According to r²SCAN, ScPt2 (Pnma) has a convex hull distance ΔE_hull of 35 meV atom⁻¹, an energy of cohesion of 6.31 eV per atom, a DOS(EF) of 0.34 per eV per atom, a bare Sommerfeld coefficient of 2.40 mJ/(mol K²), a ρ_calc of 14.68 g/cm^3 and a formation enthalpy with spin-orbit coupling of -1.144 eV per atom.

According to r²SCAN, orthorhombic ZrSn₂ (Fddd, No. 70) has a convex hull distance ΔE_hull of 0.0 meV atom⁻¹, an energy of cohesion of 4.51 eV per atom, a DOS(EF) of 0.34 per eV per atom, a bare Sommerfeld coefficient of 2.37 mJ/(mol K²), a ρ_calc of 7.98 g/cm^3 and a formation enthalpy with spin-orbit coupling of -0.435 eV per atom.

According to r²SCAN, Zn2InAl2 (I4/mmm) has a convex hull distance ΔE_hull of 77 meV atom⁻¹, an energy of cohesion of 2.43 eV per atom, a DOS(EF) of 0.23 per eV per atom, a bare Sommerfeld coefficient of 2.75 mJ/(mol K²) and a ρ_calc of 5.44 g/cm^3.

According to r2SCAN+rVV10, monoclinic AgBi₂SbTe₄ (P2/m, No. 10) has a convex hull distance ΔE_hull of 103 meV atom⁻¹, an energy of cohesion of 2.73 eV per atom, a DOS(EF) of 0.50 per eV per atom, a bare Sommerfeld coefficient of 9.52 mJ/(mol K²), a ρ_calc of 7.90 g/cm^3 and a formation enthalpy with spin-orbit coupling of -0.093 eV per atom.

According to r²SCAN, Ca2YCu2Al7 (R-3m) has a convex hull distance ΔE_hull of 17 meV atom⁻¹, an energy of cohesion of 3.84 eV per atom, a DOS(EF) of 0.36 per eV per atom, a bare Sommerfeld coefficient of 10.2 mJ/(mol K²) and a ρ_calc of 3.58 g/cm^3.

At the r²SCAN level, orthorhombic FeRhPt₁₄ (Amm2, No. 38) shows a convex hull distance ΔE_hull of 48 meV atom⁻¹, an energy of cohesion of 5.65 eV per atom, a DOS(EF) of 1.22 per eV per atom, a bare Sommerfeld coefficient of 46.1 mJ/(mol K²), a ρ_calc of 19.82 g/cm^3 and a formation enthalpy with spin-orbit coupling of -0.048 eV per atom.

According to r²SCAN, monoclinic NiPtZn₃ (C2/c, No. 15) has a convex hull distance ΔE_hull of 34 meV atom⁻¹, an energy of cohesion of 3.32 eV per atom, a DOS(EF) of 0.28 per eV per atom, a bare Sommerfeld coefficient of 3.25 mJ/(mol K²), a ρ_calc of 11.38 g/cm^3 and a formation enthalpy with spin-orbit coupling of -0.364 eV per atom.

At the r²SCAN level, tetragonal YCuZnGa₂ (I4̄m2, No. 119) shows a convex hull distance ΔE_hull of 7 meV atom⁻¹, an energy of cohesion of 3.54 eV per atom, a DOS(EF) of 0.32 per eV per atom, a bare Sommerfeld coefficient of 3.70 mJ/(mol K²) and a ρ_calc of 6.83 g/cm^3.

According to r²SCAN, YPt2Zn3 (Immm) has a convex hull distance ΔE_hull of 108 meV atom⁻¹, an energy of cohesion of 4.01 eV per atom, a DOS(EF) of 0.33 per eV per atom, a bare Sommerfeld coefficient of 4.68 mJ/(mol K²), a ρ_calc of 10.53 g/cm^3 and a formation enthalpy with spin-orbit coupling of -0.675 eV per atom.

At the r²SCAN level, cubic NbMnRhGa (F4̄3m, No. 216) shows a convex hull distance ΔE_hull of 149 meV atom⁻¹, an energy of cohesion of 4.85 eV per atom, a DOS(EF) of 0.69 per eV per atom, a bare Sommerfeld coefficient of 6.52 mJ/(mol K²) and a ρ_calc of 9.00 g/cm^3.

At the r²SCAN level, monoclinic Ba₃Zn₂Ge₂ (C2/m, No. 12) shows a convex hull distance ΔE_hull of 88 meV atom⁻¹, an energy of cohesion of 2.88 eV per atom, a DOS(EF) of 0.51 per eV per atom, a bare Sommerfeld coefficient of 8.47 mJ/(mol K²) and a ρ_calc of 5.23 g/cm^3.

At the r²SCAN level, orthorhombic YMn₆Ga₆ (Imm2, No. 44) shows a convex hull distance ΔE_hull of 33 meV atom⁻¹, an energy of cohesion of 3.43 eV per atom, a DOS(EF) of 0.49 per eV per atom, a bare Sommerfeld coefficient of 15.1 mJ/(mol K²) and a ρ_calc of 6.79 g/cm^3.